Simulation summary

1. SrSi<sub>2</sub> (space group #191): r²SCAN+D3(BJ)-ATM unit cell volume 67.03 Å³, number of atoms in the cell 3
2. ordered CuTe<sub>0.5</sub>Se<sub>0.5</sub> (space group #187): PBE+U unit cell volume 77.77 Å³, number of atoms in the cell 4
3. Na<sub>2</sub>TlUCl<sub>6</sub> (space group #146): r²SCAN+U cell volume (hexagonal axes) 886.2 Å³, number of atoms in the cell 30
4. La<sub>3</sub>NbO<sub>7</sub> (space group #63): HSE06 unit cell volume (Z = 4) 655.6 Å³
5. InB5P6 (space group Amm2): r²SCAN+rVV10 unit cell volume (Z = 2) 425.7 Å³, volume per atom 17.74 Å³
6. Mg<sub>2</sub>Bi<sub>3</sub>As (space group #5): PET-OMat-S+D3(BJ) (machine-learned potential) (remark: doubtful: it relaxed to a cell whose proportions differ from the given one's by over 8%) volume of the conventional unit cell 331.0 Å³, number of atoms in the cell 12, volume per atom 27.59 Å³
7. HfAu<sub>2</sub>Ga (space group #225): PBEsol conventional cell volume 279.7 Å³, number of atoms in the cell 16, volume per atom 17.48 Å³
8. wurtzite ZnS (space group #186): PET-MAD-S 1.6 (machine-learned potential) unit cell volume (4 atoms) 78.44 Å³